First-principles data

In3Ag2Ba [C2/m] by DFT-r2SCAN -> maximum ρλ over the transport axes 57.3 ×10⁻¹⁶ Ω m²
Ga2ZnSc8 [C2/m] by DFT-r2SCAN -> maximum ρλ over the transport axes 56.1 ×10⁻¹⁶ Ω m²
Ta2Pd [Fmmm] by DFT-r2SCAN -> maximum ρλ over the transport axes 12.1 ×10⁻¹⁶ Ω m²
Ag4Mg5Sc [P4/mmm] by DFT-r2SCAN -> maximum ρλ over the transport axes 12.8 ×10⁻¹⁶ Ω m², spin polarization of the current -7 %
SnMgTm [I4/mmm] by DFT-r2SCAN -> maximum ρλ over the transport axes 54.9 ×10⁻¹⁶ Ω m²
GaCu4Ni4 [I4/mmm] by DFT-r2SCAN -> maximum ρλ over the transport axes 12.1 ×10⁻¹⁶ Ω m²
Mg13In3 [Amm2] by DFT-r2SCAN -> maximum ρλ over the transport axes 16.3 ×10⁻¹⁶ Ω m²
ordered Ta0.5Nb1.5InC [P3m1] by DFT-r2SCAN -> maximum ρλ over the transport axes 23.7 ×10⁻¹⁶ Ω m²
PtRhCr2 [Pmm2] by DFT-r2SCAN -> maximum ρλ over the transport axes 13.4 ×10⁻¹⁶ Ω m²
Y4GaSn3 [Pmm2] by DFT-r2SCAN -> maximum ρλ over the transport axes 60.8 ×10⁻¹⁶ Ω m²
Ca2AuZnN [P21/m] by DFT-r2SCAN -> maximum ρλ over the transport axes 69.6 ×10⁻¹⁶ Ω m²
SrNi2In [Pmma] by DFT-r2SCAN -> maximum ρλ over the transport axes 16.6 ×10⁻¹⁶ Ω m², spin polarization of the current 1 %
ordered Ba0.75Sr0.25In [P4/mmm] by DFT-r2SCAN -> maximum ρλ over the transport axes 287 ×10⁻¹⁶ Ω m²
Ti4PS5 [C2/m] by DFT-r2SCAN -> maximum ρλ over the transport axes 46.4 ×10⁻¹⁶ Ω m²
Zn5Ni4Co [P4/mmm] by DFT-r2SCAN -> maximum ρλ over the transport axes 12.2 ×10⁻¹⁶ Ω m², spin polarization of the current 36 %
Ni2ZrLaAs2 [P-3m1] by DFT-r2SCAN -> maximum ρλ over the transport axes 25.4 ×10⁻¹⁶ Ω m²
LaPdPtIn [P-3m1] by DFT-r2SCAN -> maximum ρλ over the transport axes 28.1 ×10⁻¹⁶ Ω m²
In2Au2CuMgY3 [Amm2] by DFT-r2SCAN -> maximum ρλ over the transport axes 42.4 ×10⁻¹⁶ Ω m²
SnAl2Pd5Ca2 [P4/mbm] by DFT-r2SCAN -> maximum ρλ over the transport axes 20.9 ×10⁻¹⁶ Ω m²
CaLa2YAs4 [P2/m] by r²SCAN+rVV10 -> maximum ρλ over the transport axes 29.8 ×10⁻¹⁶ Ω m²
Y2MnC2 [C2/m] by DFT-r2SCAN -> maximum ρλ over the transport axes 55.1 ×10⁻¹⁶ Ω m²
Ag2MgSr5 [I4/mcm] by DFT-r2SCAN -> maximum ρλ over the transport axes 38.6 ×10⁻¹⁶ Ω m²
Ni6Fe5Mn [Cmmm] by DFT-r2SCAN -> maximum ρλ over the transport axes 9.03 ×10⁻¹⁶ Ω m², spin polarization of the current 55 %
Co2Pd [I4/mmm] by DFT-r2SCAN -> maximum ρλ over the transport axes 8.80 ×10⁻¹⁶ Ω m², spin polarization of the current 43 %